r2SCAN+rVV10 gives (ClF2)(AsF6) (C2/c) an electric field gradient Vzz at As of 8.28 ×10²¹ V/m², an electric field gradient asymmetry η at the arsenic nucleus of 0.25, an unsigned quadrupole coupling constant (QCC) of As of 62.3 MHz, a highest ν_NQR(As) of 31.5 MHz, an electric field gradient Vzz at Cl of -76.1 ×10²¹ V/m² and an electric field gradient asymmetry η at the chlorine nucleus of 0.24.
r2SCAN+rVV10 and r2SCAN gives 3R-MoSe2 (R3m) an electron polaron coupling constant α of 0.026, a polaron binding energy for electrons of 0.94 meV, an e⁻ polaron eff. mass of 0.63 m_e, a hole Fröhlich parameter αh of 0.031, a hole polaron binding energy of 1.1 meV and a polaron-renormalized hole effective mass of 0.92 m_e.
r2SCAN+rVV10 gives Hg3PaCl6 (C2/m, no. 12) a closest Pa–Cl contact distance of 2.53 Å and a shortest Hg–Hg bond length of 2.68 Å.
r2SCAN with HSE06 band edges predicts that a carbon dopant on an oxygen site in Ba5Pt2O9 (P321, no. 150) (3f position, fractional coordinates 0.15, 0, 0.5, optimal growth conditions for forming this defect) has an E_form (EF at midgap) of 7.60 eV.
r²SCAN predicts that SrCdTi2O6 (C2/c, no. 15) has an electric field gradient Vzz at Sr of 8.78 ×10²¹ V/m², an electric field gradient asymmetry η at the strontium nucleus of 0.12, an unsigned quadrupole coupling constant (QCC) of Sr of 64.8 MHz, a highest ν_NQR(Sr) of 10.8 MHz, an electric field gradient Vzz at Cd of -13.4 ×10²¹ V/m² and an electric field gradient asymmetry η at the cadmium nucleus of 0.43.
r²SCAN gives TaNb6W (P4/mmm) a Re(ε) at 633 nm of -1.2 and an imaginary part of the dielectric constant at a wavelength of 633 nm of 20.
r2SCAN+U gives K4CuV5O15Cl (P4, no. 75) a saturation magnetization of 0.027 T.
r²SCAN predicts that PdPtS2 (Pmmm, no. 47) (600 K) has an a-axis phonon thermal conductivity κph of 20 W/m-K, a b-axis lattice thermal conductivity of 31 W/m-K and a c-axis lattice thermal conductivity of 19 W/m-K.
r²SCAN gives Nb3SiB (Cmcm, no. 63) a mean Nb Bader volume of 14.6 Å³, a mean Si Bader volume of 18.6 Å³ and a mean B Bader volume of 12.0 Å³.
HSE06 gives zinc-vacancy-assisted migration of zinc-site aluminum in ZnTe (q=-1) (remark: this method missed its lab check) a barrier to long-range migration in 3D of 1.52 eV.
r2SCAN+rVV10 predicts that AsPoBr (P3m1, no. 156) has a VBM-referenced center of mass of the occupied Br 4p partial DOS of -2.79 eV.
r2SCAN+U+rVV10 gives Tl2MnBr2Cl2 (C2/m, no. 12) an E_above_hull of 48 meV per atom, a mass density of 5.63 g/cc and a ΔEf with SOC of -1.154 eV per atom.
r2SCAN+rVV10 predicts that Cs2AgVS4 (Fddd) has an average Cs Bader charge of 0.83 e, an average Ag Bader charge of 0.36 e, an average V Bader charge of 1.59 e and an average S Bader charge of -0.90 e.
r²SCAN gives Sr2GeO4 (Fddd, no. 70) a high-frequency relative permittivity of 3.05, an ionic contribution to the dielectric constant of 5.35, an index of refraction of 1.75, a n_max − n_min of 0.016, a sub-bandgap reflectance of 0.074 and an electronic polarizability of 10.9 Å³ per formula unit.
r²SCAN gives Y2CoSn6 (Cmmm, no. 65) a DOS(EF) (with SOC) of 0.40 per eV per atom.
r2SCAN+rVV10 predicts that C20H14CdN16S2 (P-1) has a linear pressure coefficient of Eg of 61.9 meV/GPa, a theoretical bandgap volume deformation potential αV of -1.05 eV, a theoretical derivative of the smallest direct gap with respect to ln V of -0.98 eV and a K of 17.0 GPa.
PBEsol predicts that LiIn5S4Se4 (P-42m, no. 111) (-2% uniaxial deformation along [110]) (remark: doubtful) has a hole effective mass (harmonic mean over directions) of 0.363 m_e.
r²SCAN predicts that the (11-23) face of CdAl4As4S (R3m, no. 160) (remark: may be polar) has a surface energy of 0.89 J m-2.
r2SCAN+rVV10 predicts that LaAuTe2 (Pbcm, no. 57) has a VBM-referenced center of mass of the occupied Te 5s partial DOS of -10.90 eV, a Te 5p PDOS per atom integrated over occupied states of 4.4 and a VBM-referenced center of mass of the occupied Te 5p partial DOS of -2.36 eV.
r2SCAN+rVV10 predicts that Li2CaMg2HfN4 (P-3m1, no. 164) has a magnetic moment per atom of 0.00 μB/atom.
MACE-MPA-0 (machine-learned potential) predicts that ordered Mg0.5Cd0.5Pt (I4/mmm, no. 139) has a lowest optical-branch frequency at the BZ center (negative for an imaginary mode) of 93.23 1/cm.
HSE06 gives Sr2AuO2I (R-3m) (on the lattice of Ba2AuO2I) a theoretical bandgap of 3.69 eV.
PET-MAD-S 1.6 (machine-learned potential) gives Hf4CN2 (I-4m2, no. 119) a lowest optical-branch frequency at the BZ center (negative for an imaginary mode) of 127.2 1/cm.
r²SCAN gives Sr6Ga2RuO12 (C2/m, no. 12) a bulk modulus B of 124 GPa.
HSE06 with spin–orbit coupling gives electrons in Zn3Al2SeS5 (R3) a S at carrier concentration 1e+18 cm⁻³ and T = 300 K of -305 μV K⁻¹, a S at carrier concentration 1e+19 cm⁻³ and T = 300 K of -129 μV K⁻¹ and a S at carrier concentration 1e+20 cm⁻³ and T = 300 K of -36 μV K⁻¹.
r²SCAN gives PdSi4P4 (P1, no. 1) an intraband plasma frequency of 0.46 eV, an rms electron group velocity at EF of 1.98 ×10⁵ m/s, a bulk resistivity × electron mean free path of 499 ×10⁻¹⁶ Ω m², a minimum unscreened plasma frequency of 0.38 eV, a largest intraband plasma frequency of 0.51 eV and a figure of merit ρλ along the optimal transport axis of 419 ×10⁻¹⁶ Ω m².
MGGAC predicts that LiSc2TaO6 (R3, no. 146) has a theoretical largest energy gap near the Fermi level of 5.027 eV and a theoretical energy separation between the highest filled and lowest empty states of 5.027 eV.
r2SCAN+rVV10 with HSE06 band edges gives F-43m AlP(110) on P41212 SiO2(100) a valence-band offset (AlP minus SiO2) of 3.17 eV and a conduction-band offset (AlP minus SiO2) of -2.12 eV.
r²SCAN predicts that Ba3SbO6 (P21/c, no. 14) has a net spin magnetisation including spin-orbit coupling of 1.00 μB per formula unit.
r2SCAN+U predicts that YCo3O6 (C2/m, no. 12) has an avg. on-site spring constant k of Y of 185 N/m, an avg. on-site spring constant k of Co of 519 N/m and an avg. on-site spring constant k of O of 269 N/m.
r²SCAN predicts that Mg6ZnIn (P-6m2) has a bandwidth of hyperbolic dispersion of 0.00 eV and an avg. Im ε_inter for λ from 800 to 2500 nm of 76.
r2SCAN+rVV10 predicts that Sr2InBi2 (Cmc21) (remark: metallic, and in good metals electrons carry most of the heat) has a bulk-to-shear modulus ratio of 1.84, a longitudinal wave velocity of 2.73 km s⁻¹, a sound velocity vT (shear mode) of 1.53 km s⁻¹, an average sound velocity of 1.71 km s⁻¹, a T_Debye of 155 K and a minimum lattice thermal conductivity of 0.30 W/m-K.